r2SCAN+rVV10 run on Rb3InAs2 (Ibam) finished: net moment per formula unit = 0.00 μB
DFT-LDA run on Hg5MnSe2Te4 (Cm, No. 8) (remark: another spin order may be lower) finished: total magnetic moment per formula unit = 4.97 μB
r2SCAN+rVV10 run on Ba2Sn2Se3S (Pm, No. 6) finished: total spin moment = 0.00 μB/formula unit
DFT (r2SCAN) run on SrPt2 (Fd-3m, No. 227) finished: net moment per formula unit = 0.00 μB
DFT (r2SCAN) run on Sc2NiAs (Pnma) finished: net moment = 0.00 μB/formula unit
DFT (PBEsol) run on Mn2PBr (R3m, No. 160) (remark: another spin order may be lower) finished: total magnetic moment = 1.95 μB per formula unit
hybrid DFT (HSE06) run on Au2SiO3 (P41, No. 76) finished: total spin moment = 0.00 μB per formula unit
DFT (r2SCAN) run on Sr3IrO5 (P4/mbm, No. 127) (remark: the magnetic order is undecided) finished: magnetic moment = 0.00 μB per formula unit
DFT (r2SCAN) run on BaPd2Pt6HgSi8 (P1, No. 1) finished: net magnetic moment = 0.00 μB/formula unit
DFT (PBEsol) run on Au3Ni4 (C2/m) (remark: another spin order may be lower) finished: total spin moment = 1.52 μB/formula unit
DFT (PBEsol) run on FeGeSiO6 (P2, No. 3) (remark: another spin order may be lower) finished: net moment = 4.00 μB/formula unit
DFT (r2SCAN) run on Bi3O2SeSCl (I4mm, No. 107) finished: net magnetic moment = 0.00 μB per formula unit